Formula & Space group & System & Theory & Remark & Result \\
\hline
KNaSn2O3 & P213 & - & r2SCAN+rVV10 & - & density 4.49 g/cm³; energy above competing phases 84 meV/atom; cohesive energy 4.09 eV/atom \\
Zn₂TeSe & R3m, #160 & tellurium-on-zinc antisite (Te_Zn), 3a (0, 0, 0), allowed μ_i giving the lowest defect ΔH_f & r2SCAN+rVV10 with HSE06 band edges & - & formation energy with Fermi level in mid gap 2.42 eV \\
MnV2O5 & Cmcm & (023) surface & r2SCAN+U & perhaps lowered by a distortion & surface energy 0.90 J/m2 \\
KSi₂N₃ & Cmc2₁, #36 & - & r2SCAN & - & elastic constant (C11) 511 GPa; elastic constant (C12) 86.0 GPa; elastic constant (C13) 56.5 GPa; elastic constant (C22) 385 GPa; elastic constant (C23) 105 GPa; elastic constant (C33) 412 GPa \\
RaSeF₆ & R3̄m, #166 & - & r2SCAN & - & hole mass (in the ab plane) 4.2 m_e; hole mass (along c) 1.7 m_e \\
α-thorium disilicide & - & - & r2SCAN & - & interband ε2 (3 eV) 14; interband ε2 (5 eV) 11 \\
Zr4SiC2Sb & P-6m2 & - & r2SCAN & - & colour CIELAB (L*) 75; colour CIELAB (a*) 0.00; colour CIELAB (b*) 1; colour CIELAB (C*) 1 \\
CsKGeSeS₂ & C2/m, #12 & - & r2SCAN + spin-orbit coupling & - & r2SCAN gap with the coupling 2.27 eV \\
HfZrAl & P6₃/mmc, #194 & - & r2SCAN & - & states at the Fermi level 0.86 per eV per atom \\
Cd₂SnSiP₄ & I4̄, #82 & (100) surface plane, 14.4 Å slab & MS1 & doubtful: it includes the strain energy of another functional's geometry & surface energy 0.83 J/m2 \\
SrCdSn₂P₄ & I4̄, #82 & - & r2SCAN+D3(BJ)-ATM & - & electron effective mass 0.10 m_e \\
Y₂AgNiO₅ & P3, #143 & - & r2SCAN+U & - & formation energy -2.48 eV/atom \\